| Compound | Space group | Functional | Elastic constant (C44) [GPa] | Elastic constant (C55) [GPa] | Elastic constant (C66) [GPa] |
|---|---|---|---|---|---|
| Sc6Ru5Cu | Immm, #71 | r2SCAN meta-GGA | 48.5 | 79.2 | 48.4 |